First-principles data

Formula & Space group & Method & Result \\
\hline
Zn3Pt2Ca4 & #12 & DFT (r2SCAN) & imaginary part of the interband dielectric function at 3 eV 4.7; imaginary part of the interband dielectric function at 5 eV 4.6 \\
AlNiFe2 & #71 & DFT (r2SCAN) & imaginary part of the interband dielectric function at 3 eV 11; imaginary part of the interband dielectric function at 5 eV 7.3 \\
Hf5Mg & #189 & DFT (r2SCAN) & imaginary part of the interband dielectric function at 0.5 eV 57; imaginary part of the interband dielectric function at 0.75 eV 48; imaginary part of the interband dielectric function at 1 eV 45; imaginary part of the interband dielectric function at 1.25 eV 37; imaginary part of the interband dielectric function at 1.5 eV 27; imaginary part of the interband dielectric function at 2 eV 20 \\
MoVNb4 & #164 & DFT (r2SCAN) & imaginary part of the interband dielectric function at 0.5 eV 125; imaginary part of the interband dielectric function at 0.75 eV 50; imaginary part of the interband dielectric function at 1 eV 30; imaginary part of the interband dielectric function at 1.25 eV 25; imaginary part of the interband dielectric function at 1.5 eV 23; imaginary part of the interband dielectric function at 2 eV 25 \\